Simulation summary

When MoPd3 (space group I4/mmm) is calculated with r2SCAN, the plasma frequency is 5.05 eV, the rms Fermi velocity is 4.67 ×10⁵ m/s, the resistivity times mean free path is 9.53 ×10⁻¹⁶ Ω m², the lowest plasma frequency is 3.10 eV, the highest plasma frequency is 5.78 eV and the resistivity times mean free path along best axis is 7.40 ×10⁻¹⁶ Ω m².

When SrMg₂InSn₂ (space group No. 164) is calculated with r2SCAN, the plasma frequency is 4.24 eV, the rms Fermi velocity is 7.02 ×10⁵ m/s, the resistivity times mean free path is 20.6 ×10⁻¹⁶ Ω m², the lowest plasma frequency is 2.56 eV, the highest plasma frequency is 4.87 eV and the resistivity times mean free path along best axis is 16.1 ×10⁻¹⁶ Ω m².

When Sr₆Ca₇ (space group No. 166) is calculated with r2SCAN, the plasma frequency is 1.20 eV, the rms Fermi velocity is 2.27 ×10⁵ m/s, the resistivity times mean free path is 85.9 ×10⁻¹⁶ Ω m², the lowest plasma frequency is 1.08 eV, the highest plasma frequency is 1.26 eV and the resistivity times mean free path along best axis is 81.6 ×10⁻¹⁶ Ω m².

We ran r2SCAN+U on Sr₂NiNbO₆ (space group No. 87) and found that its plasma frequency is 1.70 eV, its rms Fermi velocity is 3.80 ×10⁵ m/s, its resistivity times mean free path is 69.8 ×10⁻¹⁶ Ω m², its lowest plasma frequency is 1.56 eV, its highest plasma frequency is 1.76 eV and its resistivity times mean free path along best axis is 64.8 ×10⁻¹⁶ Ω m².

When ScTiCuZn (space group F-43m) is calculated with r2SCAN, the plasma frequency is 4.38 eV, the rms Fermi velocity is 4.73 ×10⁵ m/s, the resistivity times mean free path is 12.7 ×10⁻¹⁶ Ω m² and the spin polarisation of current is -42 %.

When YPtGa6 (space group P4/mmm) is calculated with r2SCAN, the plasma frequency is 5.04 eV, the rms Fermi velocity is 8.24 ×10⁵ m/s, the resistivity times mean free path is 17.1 ×10⁻¹⁶ Ω m², the lowest plasma frequency is 3.95 eV, the highest plasma frequency is 5.50 eV and the resistivity times mean free path along best axis is 14.7 ×10⁻¹⁶ Ω m².

We ran r2SCAN+rVV10 on Y₄RhTe₂Se (space group No. 10) and found that its plasma frequency is 2.71 eV, its rms Fermi velocity is 3.52 ×10⁵ m/s, its resistivity times mean free path is 24.8 ×10⁻¹⁶ Ω m², its lowest plasma frequency is 2.42 eV, its highest plasma frequency is 2.86 eV and its resistivity times mean free path along best axis is 22.5 ×10⁻¹⁶ Ω m².

When Ba₃Pd₃Ga (space group No. 12) is calculated with r2SCAN, the plasma frequency is 2.27 eV, the rms Fermi velocity is 3.70 ×10⁵ m/s, the resistivity times mean free path is 38.1 ×10⁻¹⁶ Ω m², the lowest plasma frequency is 1.73 eV, the highest plasma frequency is 2.83 eV and the resistivity times mean free path along best axis is 26.4 ×10⁻¹⁶ Ω m².

We ran r2SCAN on YNi₂Zn₉ (space group No. 141) and found that its plasma frequency is 3.12 eV, its rms Fermi velocity is 3.05 ×10⁵ m/s, its resistivity times mean free path is 17.5 ×10⁻¹⁶ Ω m², its lowest plasma frequency is 2.92 eV, its highest plasma frequency is 3.22 eV and its resistivity times mean free path along best axis is 16.7 ×10⁻¹⁶ Ω m².

When Zr₂NiN (space group No. 63) is calculated with r2SCAN, the plasma frequency is 3.90 eV, the rms Fermi velocity is 3.43 ×10⁵ m/s, the resistivity times mean free path is 12.9 ×10⁻¹⁶ Ω m², the lowest plasma frequency is 3.23 eV, the highest plasma frequency is 4.36 eV and the resistivity times mean free path along best axis is 11.2 ×10⁻¹⁶ Ω m².

When Ti₃VMo (space group No. 11) is calculated with r2SCAN, the plasma frequency is 2.17 eV, the rms Fermi velocity is 1.77 ×10⁵ m/s, the resistivity times mean free path is 20.7 ×10⁻¹⁶ Ω m², the lowest plasma frequency is 2.02 eV, the highest plasma frequency is 2.33 eV and the resistivity times mean free path along best axis is 19.2 ×10⁻¹⁶ Ω m².

When LaNb2Co9 (space group R-3m) is calculated with r2SCAN, the plasma frequency is 2.47 eV, the rms Fermi velocity is 1.60 ×10⁵ m/s, the resistivity times mean free path is 15.2 ×10⁻¹⁶ Ω m², the lowest plasma frequency is 2.34 eV, the highest plasma frequency is 2.54 eV and the resistivity times mean free path along best axis is 14.4 ×10⁻¹⁶ Ω m².